According to DFT (r2SCAN), monoclinic Cu2 Ge1 S4 Sr1 in C2, No. 5 has an electron mass (at 15° from the normal to the ab plane) of 0.44 m_e, an electron mass (along b) of 0.48 m_e and an electron mass (at 15° from a) of 0.66 m_e.
At the r2SCAN+rVV10 with dielectric-dependent hybrid r2SCAN band edges level, ZnGeP2(101) with a CuInS2(101) overlayer, fit 2 (remark: this method missed its lab check) shows a valence offset (film less substrate) of -0.34 eV and a conduction offset (film less substrate) of -1.06 eV.